Simulation summary

Crystal & Space group & Method & Result \\
\hline
VIr3Ga2 & P4/mmm & DFT-r2SCAN & cell volume V 82.98 Å³; number of atoms in the cell 6 \\
LiNCO & R-3 & PET-MAD-S 1.6 (machine-learned potential) & unit cell volume (hexagonal axes, Z = 18) 954.9 Å³ \\
orthorhombic Rb₂Pd₃Se₄ & Fmmm & HSEsol & volume of the unit cell 958.0 Å³; number of atoms in the cell 36 \\
rhombohedral BaSrNCl & R3m & DFT-r2SCAN & unit cell volume (hexagonal axes) 303.4 Å³; number of atoms in the cell 12; volume per atom 25.29 Å³ \\